{"formula": "Ni8N", "sg": "Fm-3m", "case": "ferromagnetic (111) sheets with alternating magnetization", "xc": "DFT-PBEsol", "D_calc [g/cc]": 8.911, "⟨d_NN⟩ [angstrom]": 1.983}
{"formula": "YBiIn2O6", "sg": "P21/m", "xc": "r²SCAN+rVV10", "D_calc [g/cc]": 7.86, "E_hull (compound itself excluded from the hull) [meV/atom]": 33}